CsMg4PAs2 (P4/mmm), -1% biaxial strain in the (100) plane by r2SCAN meta-GGA => lowest zone-center optical phonon frequency (negative if imaginary) 45.10 cm⁻¹, orientationally averaged electronic relative permittivity ε$_r$,∞ 6.277, orientationally averaged refractive index in the long-wavelength limit 2.506
MgHf$_2$O$_5$ (Cmcm, #63) by r2SCAN meta-GGA => lowest zone-center optical phonon frequency (negative if imaginary) 66.02 cm⁻¹, κ$_l$,avg (300 K) 10.97 W m-1 K-1, average κ$_L$ at 300 K (isotopically pure) 11.01 W m-1 K-1
V$_3$GaO$_8$ (Cm, #8), -3.6% uniaxial strain along [010] by r2SCAN meta-GGA => lowest zone-center optical phonon frequency (negative if imaginary) 129.5 cm⁻¹
monoclinic ZrMo$_2$O$_8$ (C2/c, #15), -2.25% uniaxial strain along [001], other dimensions held by DFT (PBEsol) => lowest zone-center optical phonon frequency (negative if imaginary) 61.11 cm⁻¹, orientationally averaged electronic relative permittivity ε$_r$,∞ 5.013, orientationally averaged refractive index in the long-wavelength limit 2.239
CsIO$_3$ (R3m, #160) by DFT (PBEsol) => lowest zone-center optical phonon frequency (negative if imaginary) 78.54 cm⁻¹, orientationally averaged electronic relative permittivity ε$_r$,∞ 3.699, orientationally averaged refractive index in the long-wavelength limit 1.923, Δn (n$_e$ − n$_o$) -0.133
CdSnCl$_6$ (R$\bar{3}$, #148) by DFT-LDA => lowest zone-center optical phonon frequency (negative if imaginary) 64.84 cm⁻¹
PdSnBi$_2$ (Cmmm, #65), on the lattice of PdSnSb2 by HSE06 hybrid DFT => lowest zone-center optical phonon frequency (negative if imaginary) 30.77 cm⁻¹
Hf$_2$Mo$_2$CN$_3$ (P4/mmm, #123) by SevenNet-0 (machine-learned potential) => lowest zone-center optical phonon frequency (negative if imaginary) -111.4 cm⁻¹